crystal  symmetry  functional  remark  result
Ag2NbV2S6  P-1  r2SCAN  -  conventional cell volume 217.6 Å³; number of formula units Z 1
Ti5Si2O  Pnma  r2SCAN  -  volume of the conventional unit cell (32 atoms) 446.7 Å³; volume per atom 13.96 Å³
TiN3  P4/mmm  r2SCAN  -  unit cell volume (4 atoms) 44.64 Å³
Ba4Sb6O19  I23  r2SCAN  -  unit cell volume 872.9 Å³; number of atoms in the cell 58; volume per atom 15.05 Å³
HfSi2O6  C222  WC  -  conventional cell volume (Z = 2) 305.2 Å³
ZnZr  P-3m1  HSE06  -  volume of the unit cell (Z = 2) 80.55 Å³
AgPdS4  P2/c  r2SCAN  -  conventional cell volume (Z = 2) 239.9 Å³
SrZn2Al2  I4/mmm  r2SCAN  -  unit cell volume 203.4 Å³; number of atoms in the cell 10
α-cadmium sulfate  -  PBEsol  -  unit-cell volume 147.2 Å³; number of atoms in the cell 12
Pb2Te2Se  Cmcm  r2SCAN  doubtful: it relaxed to a cell whose proportions differ from the given one's by over 8%  cell volume V 654.4 Å³; number of atoms in the cell 20; volume per atom 32.72 Å³
YScTe2Se2  C2/c  r2SCAN  -  cell volume V 672.7 Å³; number of formula units Z 4
gamma-Sr2GeSe4  -  PBEsol  -  cell volume V (28 atoms) 791.8 Å³
NiSnSb2S6  P21  r2SCAN+rVV10  -  volume of the conventional unit cell (40 atoms) 859.6 Å³
ferroelectric orthorhombic hafnium oxide  -  optB86b-vdW  -  unit cell volume (Z = 4) 132.5 Å³
CoCu  P-6m2  MACE-MPA-0 (machine-learned potential)  -  unit-cell volume 22.88 Å³; number of atoms in the cell 2
Mn4AlSnGe  P4/nmm  r2SCAN  -  cell volume 223.2 Å³; number of atoms in the cell 14
Ag2Al6As3PTe4  Fmm2  PBEsol  -  unit cell volume (Z = 4) 1653 Å³; volume per atom 25.83 Å³
MoAu2  Fd-3m  PBEsol  -  volume of the conventional unit cell 410.3 Å³; number of atoms in the cell 24
KTlPb2Cl6  R3  r2SCANh  -  volume of the unit cell (hexagonal axes, Z = 3) 1000 Å³; volume per atom 33.34 Å³
CsIF  R-3m  r2SCAN+rVV10  -  volume of the conventional unit cell (hexagonal axes) 705.6 Å³; number of formula units Z 6
Ti3Ta2Rh4Cu  P4mm  MACE-MPA-0 (machine-learned potential)  -  conventional cell volume 151.7 Å³; number of formula units Z 1; volume per atom 15.17 Å³
LiAuS2  C2/m  BEEF-vdW  -  volume of the unit cell 157.7 Å³; number of formula units Z 2
Ca5Ge3  I4/mcm  r2SCAN  -  unit cell volume 876.2 Å³; number of formula units Z 4
BaCaTi2O6  P4/mmm  MACE-MPA-0 (machine-learned potential)  -  unit cell volume 124.2 Å³; number of formula units Z 1
V3Zn2Ga2Al5  P4mm  r2SCAN  -  unit cell volume (Z = 1) 170.0 Å³
LaHf2NbO8  I-4  MACE-MPA-0 (machine-learned potential)  -  unit cell volume 303.5 Å³; number of atoms in the cell 24
MgF2·4H2O  I4/m  r2SCAN+D3  -  unit-cell volume (Z = 2) 253.5 Å³
Hf2AuZn  P4/mmm  r2SCAN  -  conventional cell volume (Z = 1) 74.24 Å³
Cs2LiPb3I9  P-3m1  PET-OMAD-S (machine-learned potential)  -  unit cell volume (15 atoms) 728.8 Å³
Ca2La4Sn2ON  I4/mmm  SevenNet-l3i5 (machine-learned potential)  -  unit cell volume 509.7 Å³; number of formula units Z 2
Al2PAs  R3m  PBE  -  unit cell volume (hexagonal axes) 265.9 Å³; number of atoms in the cell 12
Ba2Mn(HPO4)2(H2PO4)2  P21/c  r2SCAN+U  -  volume of the conventional unit cell 658.3 Å³; number of formula units Z 2